Simulation summary

At the DFT-PBEsol level, O'3-sodium nickelate (space group C2/m) shows a cell volume (8 atoms) of 78.24 Å³ and a volume per atom of 9.780 Å³. At the PET-OMAD-S (machine-learned potential) level, CaLu2O4 (space group Cmcm) shows a unit cell volume of 367.5 Å³, a number of atoms in the cell of 28 and a volume per atom of 13.13 Å³. According to DFT-r2SCAN, cubic Na3Sb (space group Fm-3m) has a cell volume (16 atoms) of 412.0 Å³. At the DFT-PBEsol level, hcp magnesium metal (space group P63/mmc) shows a unit-cell volume of 44.97 Å³ and a number of atoms in the cell of 2. According to DFT-r2SCAN, Ta8VCr3Fe4 (space group P4/mmm) has a unit cell volume of 233.3 Å³ and a number of formula units Z of 1. At the BEEF-vdW level, Sb2Te2Se (space group Cm) shows a conventional cell volume of 671.9 Å³ and a number of formula units Z of 4. According to PET-MAD-S 1.6 (machine-learned potential), InAlSb2 (space group Pmm2) has a conventional cell volume (12 atoms) of 385.6 Å³ and a volume per atom of 32.13 Å³. At the DFT-HSE06 level, LiC2O2 (space group C2/m) shows a volume of the unit cell (20 atoms) of 225.5 Å³.